Simulation summary

## K2PbSnF6 (P4/mmm)
SevenNet-0 (machine-learned potential) results
volume of the unit cell: 218.7 Å³
number of formula units Z: 1

## V2Mo (Fmmm)
PET-OMat-S (machine-learned potential) results
volume of the unit cell: 170.7 Å³
number of formula units Z: 4

## Ir$_{8}$In (I4/mmm)
r2SCAN results
volume of the unit cell (Z = 2): 266.6 Å³

## zinc-blende ZnS (F-43m)
Stillinger-Weber (force field) results
volume of the unit cell (8 atoms): 158.0 Å³

## B1 InN
PET-OMAD-S (machine-learned potential) results
volume of the unit cell (8 atoms): 100.6 Å³

## dhcp Al
PET-MAD-S 1.6 (machine-learned potential) results
volume of the unit cell (4 atoms): 63.95 Å³

## Fe2Rh3Al (P-3m1)
r2SCAN results
volume of the unit cell (6 atoms): 80.10 Å³

## Re$_{3}$Mn$_{3}$In$_{2}$C$_{2}$ (Pmmm)
r2SCAN results
remark: not the ground state; doubtful
volume of the unit cell (Z = 1): 137.8 Å³

## K$_{2}$PtP$_{2}$ (Cmcm)
r2SCAN+rVV10 results
volume of the unit cell: 514.4 Å³
number of formula units Z: 4

## CsYTe3O8 (R-3)
r2SCAN+D4 results
volume of the unit cell (hexagonal axes): 1338 Å³
number of atoms in the cell: 78

## Ti$_{6}$AlSnC$_{2}$ (Fm$\bar{3}$m)
r2SCAN-L results
volume of the unit cell: 592.5 Å³
number of atoms in the cell: 40

## ZnGaN$_{2}$ (P$\bar{4}$m2)
PBEsol results
volume of the unit cell (4 atoms): 45.96 Å³
volume per atom: 11.49 Å³

## RbTl$_{3}$I$_{4}$ (Cmmm)
WC results
volume of the unit cell: 679.2 Å³
number of formula units Z: 2

## LaAuSn (P6$_{3}$mc)
r2SCAN results
volume of the unit cell (6 atoms): 158.3 Å³

## C32H24Br4N8O10Zn (P-1)
r2SCAN+rVV10 results
volume of the unit cell (79 atoms): 832.7 Å³

## LaPbSbO6 (P312)
r2SCAN results
volume of the unit cell (9 atoms): 134.2 Å³

## BaSrSb2 (Cm)
r2SCAN+rVV10 results
volume of the unit cell: 297.4 Å³
number of formula units Z: 2
volume per atom: 37.18 Å³

## anti-Ruddlesden-Popper Sr$_{4}$P$_{2}$O
SevenNet-l3i5+D3(BJ) (machine-learned potential) results
volume of the unit cell (14 atoms): 362.9 Å³

## YCrF$_{7}$ (P2$_{1}$)
PBE+U results
volume of the unit cell (Z = 2): 261.4 Å³
volume per atom: 14.52 Å³

## La$_{5}$Pb$_{3}$Se (P6$_{3}$/mcm)
r2SCAN results
volume of the unit cell (18 atoms): 591.7 Å³
volume per atom: 32.87 Å³

## SbNTe (P2$_{1}$/c)
rVV10 results
volume of the unit cell: 414.1 Å³
number of formula units Z: 4

## L10 NiFe (P4/mmm)
PBEsol results
volume of the unit cell (Z = 1): 21.55 Å³

## Ag$_{4}$SrP$_{2}$ (R$\bar{3}$m)
AM05 results
volume of the unit cell (hexagonal axes): 400.5 Å³
number of formula units Z: 3

## CoGaAl (P4$_{2}$/mmc)
SevenNet-l3i5 (machine-learned potential) results
volume of the unit cell (Z = 2): 88.96 Å³